Computed values

| crystal | symmetry | system | theory | surface ionization energy [eV] |
|---|---|---|---|---|
| MgSiAsP | Cc | (010) face | DFT-r2SCAN | 5.60 |